Computed values

Task: estimate the PBEsol result for CsRbPdCl₆ (F-43m).
Answer: unit cell volume 994.5 Å³, number of formula units Z 4 and volume per atom 27.62 Å³

Q: What does r2SCAN give for NbMn₂B₄ (Immm)?
A: The cell volume (Z = 2) is 124.0 Å³.